Simulation summary

According to HSE06, the complex formed by an interstitial hydrogen atom and a lithium-for-zinc substitution in ZnO (remark: Li_Zn probably holds its hole too weakly here) has a pair binding energy (positive if bound) for (Li_Zn-H_i)^0 formed from Li_Zn^-1 + H_i^+1 of 1.15 eV.

At the HSE06 level, the complex formed by a titanium-for-hafnium substitution and an aluminum-for-hafnium substitution in m-HfO2 (remark: the host may rearrange around Al_Hf–Ti_Hf(+1); the host may rearrange around Al_Hf(+1)) shows a pair binding energy (positive if bound) for (Al_Hf-Ti_Hf)^+1 formed from Al_Hf^+1 + Ti_Hf^0 of 0.24 eV.

According to HSE06, Ge on Si's site next to Si on C's site in 4H-SiC in P63mc (remark: Ge_Si–Si_C(+1) can rearrange into a lower defect) has a pair binding energy (positive if bound) for (Ge_Si-Si_C)^+1 formed from Ge_Si^0 + Si_C^+1 of 0.10 eV.

According to HSE06, the complex formed by a phosphorus-for-silicon substitution and a germanium-for-silicon substitution in beta-Si3N4 has a pair binding energy (positive if bound) for (Ge_Si-P_Si)^+1 formed from Ge_Si^0 + P_Si^+1 of 0.06 eV and a pair binding energy (positive if bound) for (Ge_Si-P_Si)^-1 formed from Ge_Si^0 + P_Si^-1 of 0.18 eV.

According to HSE06, the complex formed by a gallium-for-tin substitution and an aluminum-for-tin substitution in rutile SnO2 in No. 136 (remark: the host may rearrange around Al_Sn–Ga_Sn(0)) has a pair binding energy (positive if bound) for neutral defects of 0.47 eV.

At the r2SCAN level, the complex formed by a native oxygen interstitial and a hafnium-for-indium substitution in bixbyite In2O3 shows a pair binding energy (positive if bound) for (Hf_In-O_i)^+2 formed from Hf_In^+1 + O_i^+1 of -0.01 eV, a pair binding energy (positive if bound) for (Hf_In-O_i)^+1 formed from Hf_In^+1 + O_i^0 of 0.63 eV and a pair binding energy (positive if bound) for (Hf_In-O_i)^-1 formed from Hf_In^+1 + O_i^-2 of 1.43 eV.

According to HSE06, the complex formed by a silicon-for-zirconium substitution and a niobium-for-zirconium substitution in monoclinic ZrO2 in No. 14 has a pair binding energy (positive if bound) for (Nb_Zr-Si_Zr)^+2 formed from Nb_Zr^+1 + Si_Zr^+1 of 0.15 eV, a pair binding energy (positive if bound) for (Nb_Zr-Si_Zr)^+1 formed from Nb_Zr^+1 + Si_Zr^0 of 0.31 eV, a pair binding energy (positive if bound) for (Nb_Zr-Si_Zr)^0 formed from Nb_Zr^0 + Si_Zr^0 of 0.04 eV and a pair binding energy (positive if bound) for (Nb_Zr-Si_Zr)^-1 formed from Nb_Zr^-1 + Si_Zr^0 of 0.05 eV.

At the HSE06 level, F on O's site next to a vacancy of O in MgO in Fm-3m shows a pair binding energy (positive if bound) for Fermi energy at the valence band edge of -0.84 eV, a pair binding energy (positive if bound) for Fermi energy at mid-gap of -0.44 eV, a pair binding energy (positive if bound) for Fermi energy at the conduction band edge of 0.04 eV and a pair binding energy (positive if bound) for neutral defects of 0.04 eV.

According to r2SCAN, Ca on Ga's site next to interstitial F in wurtzite GaN in P63mc (remark: Ca_Ga–F_i(0) can rearrange into a lower defect; Ca_Ga–F_i can rearrange into a lower defect; F_i can rearrange into a lower defect) has a pair binding energy (positive if bound) for (Ca_Ga-F_i)^0 formed from Ca_Ga^-1 + F_i^+1 of 1.31 eV.

According to PBE0, W on Hf's site next to a vacancy of Hf in HfZrO4 in Pc (an ordered alloy) (remark: W_Hf–v_Hf(-4) may not be converged; W_Hf–v_Hf can rearrange into a lower defect; v_Hf can rearrange into a lower defect; a level of W_Hf–v_Hf may be missing) has a pair binding energy (positive if bound) for (W_Hf-V_Hf)^-4 formed from W_Hf^0 + V_Hf^-4 of 0.05 eV.

At the r2SCAN level, the complex formed by a sulfur-for-phosphorus substitution and a cadmium-for-gallium substitution in GaP shows a pair binding energy (positive if bound) for (Cd_Ga-S_P)^0 formed from Cd_Ga^-1 + S_P^+1 of 0.71 eV.

According to PBE0, the complex formed by an interstitial hydrogen atom and a gallium vacancy in beta-Ga2O3 (remark: v_Ga–H_i can rearrange into a lower defect; v_Ga can rearrange into a lower defect) has a pair binding energy (positive if bound) for (V_Ga-H_i)^-2 formed from V_Ga^-3 + H_i^+1 of 2.30 eV.

According to r2SCAN, the complex formed by substitutional carbon and substitutional gold in Si has a pair binding energy (positive if bound) for (Au_Si-C_Si)^+1 formed from Au_Si^+1 + C_Si^0 of 0.42 eV, a pair binding energy (positive if bound) for (Au_Si-C_Si)^0 formed from Au_Si^0 + C_Si^0 of 0.40 eV and a pair binding energy (positive if bound) for (Au_Si-C_Si)^-1 formed from Au_Si^-1 + C_Si^0 of 0.49 eV.

At the r2SCAN level, the complex formed by a fluorine-for-oxygen substitution and a fluorine-for-oxygen substitution in theta-Al2O3 shows a pair binding energy (positive if bound) for (F_O-F_O)^+2 formed from F_O^+1 + F_O^+1 of -0.40 eV, a pair binding energy (positive if bound) for (F_O-F_O)^0 formed from F_O^-1 + F_O^+1 of 1.19 eV, a pair binding energy (positive if bound) for (F_O-F_O)^-1 formed from F_O^-1 + F_O^0 of 1.36 eV and a pair binding energy (positive if bound) for (F_O-F_O)^-2 formed from F_O^-1 + F_O^-1 of 0.76 eV.

According to HSE06, the complex formed by substitutional nitrogen and substitutional bismuth in Ge has a pair binding energy (positive if bound) for (Bi_Ge-N_Ge)^0 formed from Bi_Ge^+1 + N_Ge^-1 of 1.40 eV.

According to HSE06, the complex formed by a zirconium-for-lanthanum substitution and a germanium-for-lanthanum substitution in hexagonal La2O3 in No. 164 (remark: the host may rearrange around Ge_La–Zr_La(+3)) has a pair binding energy (positive if bound) for (Ge_La-Zr_La)^+3 formed from Ge_La^+1 + Zr_La^+1 + h⁺ of 0.42 eV.

According to r2SCAN, the complex formed by an oxygen vacancy and a gallium vacancy in ZnGaInO4 in No. 10 (an ordered alloy) (remark: v_Ga(-2) can rearrange into a lower defect; v_Ga can rearrange into a lower defect) has a pair binding energy (positive if bound) for (V_Ga-V_O)^0 formed from V_Ga^-2 + V_O^+2 of 2.73 eV.